Calculated properties

When BaRuPoO₆ in P312 is calculated with r²SCAN, the sizes of spin moments (with spin-orbit coupling, Ru) is 1.31 μB. We ran r²SCAN on L12 CoPt₃ and found that its sizes of spin moments (with spin-orbit coupling, Co) is 2.28 μB, its sizes of spin moments (with spin-orbit coupling, Pt) is 0.29 μB and its net spin moment (with spin-orbit coupling) is 3.03 μB per formula unit. We ran r²SCAN on Ta₂FeB₂ in Cmmm and found that its sizes of spin moments (with spin-orbit coupling, Fe) is 2.16 μB. We ran r2SCAN+rVV10 on USbSe in P4/nmm and found that its sizes of spin moments (with spin-orbit coupling, U) is 2.42 μB and its net spin moment (with spin-orbit coupling) is 2.63 μB per formula unit.